Computed values

Cr2XeF10 (P-1, triclinic) was studied in r2SCAN+U+rVV10, where its elastic constant C11 equals 32.0 GPa, its elastic constant C12 equals 11.1 GPa, its elastic constant C13 equals 18.8 GPa, its elastic constant C22 equals 47.7 GPa, its elastic constant C23 equals 16.1 GPa and its elastic constant C33 equals 53.4 GPa.
LuH3 (lutetium trihydride) (P-3c1, trigonal) was studied in r²SCAN, where its elastic constant C11 equals 207 GPa, its elastic constant C12 equals 59.3 GPa, its elastic constant C13 equals 21.6 GPa, its elastic constant C33 equals 193 GPa, its elastic constant C44 equals 48.0 GPa and its elastic constant C14 equals -2.1 GPa.
Ag3AsS4 (Pmn21) was studied in r²SCAN, where its elastic constant C44 equals 11.1 GPa, its elastic constant C55 equals 12.0 GPa and its elastic constant C66 equals 11.5 GPa.
C20H24Cd2Cl4N2O4 (P-1) was studied in r2SCAN+rVV10, where its elastic constant C24 equals 3.1 GPa, its elastic constant C25 equals 3.3 GPa, its elastic constant C26 equals 0.9 GPa, its elastic constant C34 equals -3.1 GPa, its elastic constant C35 equals 1.7 GPa and its elastic constant C36 equals -0.5 GPa.
Within r²SCAN, Cu2ZnInS4 (I-42m, tetragonal) is found to have an elastic constant C11 of 98.4 GPa, an elastic constant C12 of 69.3 GPa, an elastic constant C13 of 66.6 GPa, an elastic constant C33 of 98.7 GPa, an elastic constant C44 of 38.8 GPa and an elastic constant C66 of 36.5 GPa.
Within r²SCAN, SrIn6Sn2 (P-3m1, trigonal) is found to have an elastic constant C11 of 61.6 GPa, an elastic constant C12 of 43.8 GPa, an elastic constant C13 of 19.6 GPa, an elastic constant C33 of 65.5 GPa, an elastic constant C44 of 8.5 GPa and an elastic constant C14 of 1.4 GPa.
Within r²SCAN, FeRh2Cu (P4/mmm) is found to have an elastic constant C11 of 270 GPa, an elastic constant C12 of 197 GPa, an elastic constant C13 of 179 GPa, an elastic constant C33 of 244 GPa, an elastic constant C44 of 120 GPa and an elastic constant C66 of 131 GPa.
Y3ScP4 (P2/c, monoclinic) was studied in r²SCAN, where its elastic constant C46 equals 17.0 GPa.